crystal  space group  case  method  calculated band gap E_g [eV]  expt.
tetragonal Ag8AsP7N16  P-4  -  r2SCANh  2.94  -
tetragonal MgRhAuIn  P4mm  -  r²SCAN  0.00  -
tetragonal BaAg2O4  I41/a  -  HSE06  2.47  -
RaSnO3  Pm-3m  -  HSE06  2.04  -
orthorhombic ScHfTi  Cmcm  -  r²SCAN  0.00  -
triclinic C6H4ClNO2  P1  at 2 GPa  r2SCAN+rVV10  3.18  -
Al2SiO5  Pnnm  -  r²SCAN  5.67  band gap = 9.2 eV (andalusite, 300 K, normal-incidence specular reflectance)
beta-Ga2Se3  Cc  +4.5% biaxial strain in the (010) plane  DD-RSH-CAM  2.17  unstrained Ga2Se3 (β, Cc): band gap = 1.98 eV (300 K, indirect, optical absorption)
triclinic C14H16AlNS2  P-1  -  HSE06  3.45  -
Li2CrF6  P21/c  -  HSE06  3.15  -
monoclinic silver zinc phosphate  P21  -  r²SCAN  2.51  -
FeV2O6  P42nm  -  HSE06  2.18  -
triclinic CsScSn2F8  P-1  -  HSE06  4.07  -
orthorhombic LaGaBiSb  C2221  -  HSE06  0.00  -
calcite-type strontium carbonate  -  -  r²SCAN  5.34  -
tetragonal ZrSeS  P-4m2  +1% uniaxial strain along [100]  PBEsol  0.00  ZrSeS (P-3m1): band gap = 1.46 eV (single crystal, n-type, approximate)